First-principles data

r2SCAN meta-GGA predicts that EuMgGa3 [I-4m2] has a worst-axis ρ_0λ of 34.9 ×10⁻¹⁶ Ω m² and a spin polarization of the current of -34 %.

r2SCAN+rVV10 shifted to the HSE06 gap predicts that C10H11ClO3 [Cc, #9] has an index of refraction at 589 nm along a principal axis tilted 46° from a of 1.62, a RI at 589 nm (along b) of 1.82 and a refractive index at 589 nm at 30° to the c axis of 1.85.